DFT results

Formula; Space group; Functional; Remark; Result
Cd2HgS2Se; Imm2; Stillinger-Weber (force field); -; unit cell volume (Z = 2) 310.5 Å³
Ca5MnP4; Cm; DFT (r2SCAN); not the ground state; "cell volume V 485.9 Å³; number of formula units Z 2; volume per atom 24.30 Å³"
AuRb2H5; I4mm; HISS+SOC; -; volume of the conventional unit cell (16 atoms) 317.8 Å³
PbCsCl2I; Pmmm; PET-MAD-S 1.6 (machine-learned potential); -; "conventional cell volume 412.4 Å³; number of atoms in the cell 10"